Computed values

| formula | space group | case | theory | remark | result | experimental value |
|---|---|---|---|---|---|---|
| Ni3Si8O19 | P1, #1 | - | r2SCAN+U | - | theoretical density 2.71 g/cm^3; energy relative to the most stable decomposition products 91 meV per atom | - |
| ordered Ba0.5Sr0.5IF | P4mm, #99 | - | rev-vdW-DF2 | - | theoretical density 5.24 g/cm^3 | - |
| PbSi2N4 | Pm, #6 | - | DFT (PBEsol) | - | volume per atom 12.2 Å3/atom | - |
| Ga3AlAs4 | P3m1 | at 1 GPa | HSEsol | - | calculated minimum direct band gap 1.226 eV | Ga0.75Al0.25As (alloy, F-43m): band gap 1.81 eV (film, 300 K, direct, reflectivity) |
| orthoferrite SmFeO3 | - | - | r2SCAN+U | - | theoretical density 7.22 g/cm^3; energy relative to the most stable decomposition products -29 meV per atom | density 7.239 g/cm³ (single crystal, X-ray density, X-ray diffraction) |
| SrCrSi2O6 | P-1, #2 | - | r2SCAN+rVV10 | - | theoretical density 3.64 g/cm^3; energy relative to the most stable decomposition products 31 meV per atom; atomisation energy per atom 6.20 eV/atom | - |
| NbWTe4 | Pmn21, #31 | free-standing 2D crystal, 4L | PBE+D3(BJ) | - | cleavage energy 0.71 J/m² | - |
| Ca3Tl2Pb7H4 | P4/mmm, #123 | - | r2SCAN+rVV10 | - | calculated energy band gap 0.00 eV | - |
| GeSi2 | P3m1, #156 | [0001] axis strained uniaxially by +1% | GFN1-xTB (tight binding) | - | hole effective mass (harmonic mean over directions) 0.248 m0; strain energy 0.903 meV per atom; axial stress under uniaxial loading (tensile positive) 1.274 GPa | - |
| YCuSe2 | R3m, #160 | - | r2SCAN meta-GGA | - | calculated lowest direct bandgap 1.91 eV | - |
| WMo2Pt6 | C2/m | -2.4% uniaxial strain along [001] | DFT (PBEsol) | - | density of states within about 0.2 eV of the Fermi energy 0.553 states/eV per atom; strain energy 14.18 meV per atom; axial stress under uniaxial loading (tensile positive) -12.62 GPa | - |
| silver (Ag) | Fm-3m, #225 | +1.5% (001) biaxial strain | r2SCAN meta-GGA | - | calculated energy band gap 0.00 eV | unstrained Ag (Fm-3m): band gap 0 eV (a metal, no gap) |
| Sr2ZnP2 | I4/mmm, #139 | - | rev-vdW-DF2 | - | effective mass of electrons 0.40 m0 | - |
| ordered LiTa0.5Nb0.5O3 | R3, #146 | at 2 gigapascals | DFT (PBEsol) | without LO-TO splitting | highest Γ-point phonon frequency 898 1/cm | - |
| cadmium thiogallate (CdGa2S4) | Fd-3m, #227 | same cell size and shape as CdIn2S4 | DFT (PBEsol) | doubtful | static dielectric constant ε_0 23.1 | unstrained CdGa2S4 (I-4): static permittivity 9.6 (along c, 300 K) |
| YPt3 | P63/mmc, #194 | - | DFT (PBE) | - | theoretical density 15.77 g/cm^3; energy relative to the most stable decomposition products 54 meV per atom; atomisation energy per atom 6.13 eV/atom; density of states at the Fermi energy 0.96 per eV per atom | - |